Simulation summary

Task: estimate the r2SCAN result for GaAl5N5Sb (R3).
Answer: conventional cell volume (hexagonal axes, 36 atoms) 462.4 Å³

Task: estimate the PBEsol result for GaMoO<sub>4</sub>F (P4/nmm, tetragonal).
Answer: conventional cell volume (Z = 2) 183.5 Å³ and volume per atom 13.10 Å³

Task: estimate the r2SCAN result for Sr2Ga2Al (C2/m).
Answer: conventional cell volume (Z = 4) 536.2 Å³

Task: estimate the HSE06 result for Ba<sub>3</sub>Lu<sub>4</sub>O<sub>9</sub> (R3, rhombohedral).
Answer: conventional cell volume (hexagonal axes, 48 atoms) 779.0 Å³

Task: estimate the PBE result for Au<sub>2</sub>Cu<sub>2</sub>In<sub>3</sub>Sn (Pmm2, orthorhombic).
Answer: conventional cell volume 163.2 Å³ and number of atoms in the cell 8

Task: estimate the PBE result for HfTa<sub>3</sub>C<sub>4</sub> (Pm-3m, cubic).
Answer: conventional cell volume (8 atoms) 91.92 Å³

Task: estimate the r2SCAN result for MgZrTiO<sub>5</sub> (Cmc2<sub>1</sub>, orthorhombic).
Answer: conventional cell volume 396.9 Å³ and number of atoms in the cell 32

Task: estimate the PET-OMat-S (machine-learned potential) result for CoNiRuSi6 (Imm2).
Answer: conventional cell volume 248.9 Å³ and number of atoms in the cell 18

Q: What does r2SCAN give for CaPdAgSi<sub>2</sub> (I-4m2, tetragonal)?
A: The conventional cell volume is 181.3 Å³, the number of atoms in the cell is 10 and the volume per atom is 18.13 Å³.

Q: What does PET-OMat-S (machine-learned potential) give for VIr<sub>4</sub>Pd<sub>3</sub> (I4/mmm, tetragonal)?
A: The conventional cell volume (Z = 2) is 232.3 Å³.

Q: What does MACE-MPA-0 (machine-learned potential) give for In4AsP3 (P-43m)?
A: The conventional cell volume is 219.0 Å³ and the number of formula units Z is 1.

Q: What does r2SCAN give for MnPd3In (C2/c)?
A: The conventional cell volume (Z = 4) is 318.0 Å³.

Task: estimate the PBEsol result for Nb<sub>2</sub>Ir<sub>2</sub>GaBi (I-42d, tetragonal).
Answer: conventional cell volume 461.6 Å³ and number of atoms in the cell 24

Q: What does r2SCAN give for hashemite (BaCrO<sub>4</sub>)?
A: The conventional cell volume (24 atoms) is 371.0 Å³.

Q: What does r2SCAN give for Sr<sub>6</sub>CdSn(BO<sub>3</sub>)<sub>6</sub> (R-3, rhombohedral)?
A: The conventional cell volume (hexagonal axes) is 1196 Å³, the number of formula units Z is 3 and the volume per atom is 12.46 Å³.

Q: What does r2SCAN give for Y<sub>3</sub>Co<sub>6</sub>Sn<sub>5</sub> (Immm, orthorhombic)?
A: The conventional cell volume (28 atoms) is 521.1 Å³.

Q: What does r²SCAN+rVV10 give for In(OH)<sub>3</sub> (Cm, monoclinic)?
A: The conventional cell volume is 271.3 Å³ and the number of formula units Z is 4.

Task: estimate the PET-OMAD-S (machine-learned potential) result for Sn<sub>2</sub>Si<sub>4</sub>CGe<sub>5</sub> (P1, triclinic).
Answer: conventional cell volume 253.4 Å³ and number of atoms in the cell 12

Task: estimate the HSE06 result for Ir<sub>2</sub>Mg<sub>3</sub> (P-3m1, trigonal).
Answer: conventional cell volume 89.38 Å³, number of formula units Z 1 and volume per atom 17.88 Å³

Task: estimate the HSE06 result for HgCr<sub>2</sub>O<sub>4</sub> (I4<sub>1</sub>/amd, tetragonal).
Answer: conventional cell volume 325.2 Å³ and number of atoms in the cell 28

Task: estimate the r2SCAN result for RuCu<sub>3</sub> (P-6m2, hexagonal).
Answer: conventional cell volume (4 atoms) 48.87 Å³

Task: estimate the SevenNet-l3i5 (machine-learned potential) result for GeZr<sub>2</sub>O<sub>6</sub> (Immm, orthorhombic).
Answer: conventional cell volume (18 atoms) 193.9 Å³

Task: estimate the N12 result for Y<sub>2</sub>ZrCu<sub>3</sub> (P-3m1, trigonal).
Answer: conventional cell volume 115.8 Å³ and number of atoms in the cell 6

Q: What does PBEsol give for In<sub>3</sub>AuSn (Cm, monoclinic)?
A: The conventional cell volume (10 atoms) is 240.1 Å³.